NpTh3O4Se4 (I4mm) / hybrid DFT (HSE06) (remark: another spin order may be lower) / net magnetic moment 3.00 μB/formula unit
Ga4Pd3NiCa2 (P-4m2) / DFT (r2SCAN) / total spin moment per formula unit 0.21 μB
NbNi2Rh (Pmmn) / DFT (r2SCAN) / total spin moment 0.00 μB per formula unit
Magnéli phase tetravanadium heptoxide / r2SCAN+U / net magnetic moment 6.00 μB/formula unit
Fe2As2O7 (C2/m) / PBEsol+SOC (remark: another spin order may be lower) / total spin moment 8.02 μB/formula unit
MoKCs2Br3F3 (Fmm2) / hybrid DFT (HSE06) (remark: another spin order may be lower) / net moment 3.0 μB/formula unit
corundum vanadium trioxide (R-3c) / r2SCAN+rVV10 (remark: other calculations of this phase find no net moment) / magnetic moment 3.98 μB per formula unit
Zn2Ir2MgY (Imm2) / DFT (r2SCAN) / magnetic moment 0.00 μB/formula unit
CuHf4P (P4/mcc) / r2SCAN+rVV10 / net magnetisation per formula unit 0.00 μ_B
Nb2MoIn (I4/mmm) / DFT (r2SCAN) / total moment μ_tot 0.00 μB per formula unit
MgZr4Nb5 (P4/mmm) / DFT (r2SCAN) / magnetic moment 0.00 μB/formula unit
VW2AlO8 (P2/c) / PBE+U / total spin moment 0.00 μB/formula unit